Computed values

chromium diboride (CrB$_2$) (P6$_3$/mmc) was studied in r²SCAN, where its plasma frequency equals 3.84 eV, its RMS Fermi velocity equals 3.90 ×10⁵ m/s, its interconnect figure of merit ρλ equals 14.1 ×10⁻¹⁶ Ω m², its lowest Drude plasma frequency equals 3.31 eV, its ω$_p$,max equals 4.72 eV and its ρ$_{0λ}$ along the best axis equals 11.2 ×10⁻¹⁶ Ω m².
BaNb$_8$O$_{14}$ (Pbam) was studied in HSE, where its computed E$_g$ (direct) equals 0.86 eV and its computed band gap including spin-orbit coupling equals 0.86 eV.